monoclinic CsFeCrCl6 (C2, #5) was studied in r2SCAN+U+rVV10, where its electron m* at 13° relative to [10−1] equals 22 m_e.